Simulation summary

Mg₃BeGa₈Te₁₆ in No. 81 | derived from HSE06, and from the study of doping limits (r2SCAN, against HSE06's band edges) | span between the two doping limits 0.48 eV
Au₂(SeO₃)₂(SeO₄) in No. 36 | derived from HSE06, and from the study of doping limits (r2SCAN+rVV10, against HSE06's band edges) | span between the two doping limits 3.09 eV